Simulation summary

Within rev-vdW-DF2, a freestanding sheet of MnAlTe<sub>4</sub> (P2/m) (1-layer) is found to have a formation energy of -0.13 eV per atom.

Sr<sub>7</sub>Mn<sub>4</sub>FeSb<sub>4</sub>O<sub>24</sub> (P1) was studied in HSE06 (remark: the magnetic order is undecided), where its highest magnetic moment on any atom equals 3.41 Bohr magnetons, its J<sub>s</sub> equals 0.28 T and its FM stabilisation energy against the most favourable competing order equals 0.0 meV per magnetic atom.

Within LDA, Cu4Ni2Sn3Sb3 (R32) (+3% biaxial strain in the (11-20) plane, other dimensions held) is found to have a density of states N(E) averaged over approximately E<sub>F</sub> ± 0.4 eV of 0.422 states/eV per atom, an energy difference ΔE with respect to the unstrained lattice of 22.45 meV per atom and an average in-plane stress (tensile positive) of 6.158 GPa.

Within r2SCAN, the point defect Va<sub>P</sub>[0] in VSiP (C2/m) (P-rich growth conditions) is found to have a ΔE<sub>f</sub> of 0.76 eV.

Within r²SCAN with HSE06 band edges, a crystalline Ti<sub>3</sub>MoN<sub>4</sub> gate electrode on a-ZrO<sub>2</sub> (remark: a learned potential made the glass; doubtful) is found to have a Φ<sub>Bp</sub> of 4.185 eV.

CaMn2O4 (P-1) was studied in HSE06, where its calculated lowest direct bandgap equals 3.61 eV.

Within r2SCAN, CaMg<sub>4</sub>Ge<sub>2</sub> (P4<sub>2</sub>/mnm) is found to have a bulk elastic modulus of 50 GPa.

Ta on Hf's site next to Zr on Hf's site in HfO2 (Pca21) was studied in PBE0 (remark: some electrons of Ta_Hf–Zr_Hf(-4) may be the host's own; some electrons of Ta_Hf–Zr_Hf(-5) may be the host's own; Ta_Hf–Zr_Hf(-5) may not be converged), where its (4-/5-) charge transition level above the VBM equals 6.05 eV.

PbCdSnS<sub>3</sub> (Imm2) was studied in HSE06, where its calculated energy gap equals 0.74 eV.

Within PBEsol, ordered Ga<sub>0.25</sub>Al<sub>0.75</sub>As<sub>0.75</sub>Sb<sub>0.25</sub> (Pmm2) is found to have an effective mass of electrons of 0.11 m0.

Within Boltzmann equation in r²SCAN, La(CN<sub>2</sub>)F (Cmcm) is found to have an off-diagonal share of the lattice thermal conductivity at 300 K from r2SCAN Boltzmann transport of 10.52 %, a ratio of maximum to minimum directional lattice thermal conductivity at 300 K from the Boltzmann transport equation with the r2SCAN functional of 1.19, a 300 K lattice thermal conductivity (LTC) in the lowest-κ direction from r2SCAN Boltzmann transport calculations of 2.75 W/(m·K), an average relative linewidth ⟨Γ/ω⟩ at 300 K from the r2SCAN phonon Boltzmann equation of 3.29 % and a r2SCAN BTE lattice thermal conductivity at 300 K, averaged over x, y and z of 3.00 W/(m·K).

Hf2SnC MAX phase (P63/mmc) was studied in B3LYP, where its c<sub>33</sub> equals 243 GPa, its c<sub>44</sub> equals 79.9 GPa and its c<sub>66</sub> equals 74.7 GPa.